Calculated properties

[r2SCAN+rVV10 shifted to the HSE06 gap] C7H6ClNO2 (space group P-1): direct absorption onset at α = 1 μm⁻¹ = 4.62 eV, calculated onset–gap separation (E_onset − E_gap) = 0.00 eV, direct absorption onset at α = 10 μm⁻¹ = 4.63 eV, direct optical absorption coefficient α at λ = 589 nm = 0.00 per μm, theoretical maximum power conversion efficiency of a 0.5 μm thick solar cell from direct absorption = 0.0 %